Computed values

Task: estimate the r2SCAN0 result for KTP-type O5PTiTl (remark: of the electrons alone, at long wavelengths).
Answer: real part of the refractive index 1.94 and optical birefringence 0.0609

Q: What does r2SCAN give for geikielite (MgTiO3) [R-3] (on the r2SCAN+D4 structure) (remark: of the electrons alone, at long wavelengths)?
A: The real part of the refractive index is 2.09 and the optical birefringence is 0.271.
In the lab, it shows a refractive index of 2.19 (geikielite (hexagonal), mean index).

Q: What does r2SCAN with independent particles and r2SCAN's gap, at 589 nm give for rutile (O2Ti) (on the r2SCAN structure)?
A: The real part of the refractive index is 2.92 and the optical birefringence is 0.248.
Measurements on it find a refractive index of 2.7 (rutile, visible) and a size of the birefringence of 0.287 (rutile, mean value).

Task: estimate the r2SCANh, of the electrons alone, at long wavelengths result for N2O4Ta2Ti [P-1, no. 2].
Answer: real part of the refractive index 2.668 and optical birefringence 0.149

Task: estimate the r2SCANh, of the electrons alone, at long wavelengths result for Ba4Ti4(CN2)F22 [P-1].
Answer: real part of the refractive index 1.640 and optical birefringence 0.221

Task: estimate the r2SCAN, of the electrons alone, at long wavelengths result for B2O5Pb2 [P1, no. 1].
Answer: real part of the refractive index 2.067 and optical birefringence 0.083